Calculated properties

Fe2Ni [Fm-3m] by GGA-PBE (remark: another spin order may be lower) -> total spin moment 6.49 μB/formula unit
CoLi2N [P-3m1] by r2SCAN meta-GGA -> net moment 0.00 μB/formula unit
LiLaTe2 [Fm-3m] by GGA-PBE -> total spin moment 0.00 μB per formula unit
CuPtZn2 [I4/mmm] by r2SCAN meta-GGA -> total spin moment per formula unit 0.00 μB
CrNb4S8 [P63/mmc] by r2SCAN meta-GGA -> net magnetic moment 0.00 μB per formula unit
MnGeF4 [R-3m] by LDA+U (remark: another spin order may be lower) -> magnetic moment per formula unit 5.00 μB
Fe6Al2C [Fm-3m] by r2SCAN meta-GGA -> total spin moment 0.00 μB per formula unit
Ba2Al3O6 [I-43m] by r2SCAN meta-GGA -> magnetic moment 0.00 μB per formula unit
Ba2Fe2O5 (dibarium ferrite) [I4/mmm] by r²SCAN+rVV10 -> magnetic moment per formula unit 0.00 μB
LiHCl2 [Pnnm] by r2SCAN meta-GGA -> total magnetic moment 0.00 μB per formula unit
Sr3Ni8B8 [C2/m] by r2SCAN meta-GGA -> magnetic moment 0.00 μB/formula unit
Bi4Cu4O4S5 [I4/mmm] by r²SCAN+rVV10 -> net moment per formula unit 0.00 μB
TaPd5Be4 [P4/mmm] by r2SCAN meta-GGA -> magnetic moment 0.00 μB per formula unit
alpha-Na3O4U by r²SCAN+U -> net moment 0.00 μB/formula unit
MoO5S [P4/n] by HSE06 hybrid DFT (remark: the magnetic order is undecided) -> net magnetic moment 0.00 μB per formula unit
CoGa4Pd3Sr2 [P-4m2] by DFT-LDA -> net magnetic moment 0.45 μB per formula unit
Nb4Ta5Ti4 [C2/m] by r2SCAN meta-GGA -> magnetic moment 0.00 μB/formula unit
InGa2AlO6 [C2] by r2SCAN meta-GGA -> total spin moment 0.00 μB/formula unit
Co4SiGe [Imma] by r2SCAN meta-GGA (remark: another spin order may be lower) -> magnetic moment 4.05 μB/formula unit
CsLiO4Sc2 [R3m] by r2SCAN meta-GGA -> total magnetic moment 0.00 μB per formula unit
Au4Mn2Zn3 [C2/m] by r2SCAN meta-GGA -> total magnetic moment per formula unit 0.00 μB
Se10Sn4Y9 [C2/m] by r2SCAN meta-GGA -> magnetic moment 0.00 μB per formula unit
GaSe4TlZn [I-4] by optB86b-vdW -> magnetic moment 0.00 μB per formula unit
RbLiMoO4 (rubidium lithium molybdate) [Cc] by r²SCAN+rVV10 -> net magnetic moment 0.00 μB/formula unit
Zr2TcH6 [I4/mmm] by GGA-PBEsol -> net magnetic moment 0.00 μB per formula unit
quadruple perovskite CaCu3Mn4O12 by r²SCAN+U -> magnetic moment per formula unit 9.0 μB
SnS2 (tin disulfide) [Fd-3m] by HSE06 hybrid DFT -> total spin moment 0.00 μB/formula unit
La3Si4Sr [Imm2] by r²SCAN+rVV10 -> magnetic moment per formula unit 0.00 μB
Bi3Sr [Pm-3m] by r2SCAN meta-GGA -> total magnetic moment 0.00 μB/formula unit
Hf5SbTe4 [Amm2] by DFT-LDA -> total magnetic moment 0.00 μB per formula unit
LiTlRu2O8 [R-3] by r2SCAN meta-GGA -> net magnetic moment 2.00 μB/formula unit
C2WZr [Pnma] by r2SCAN meta-GGA -> net moment per formula unit 0.00 μB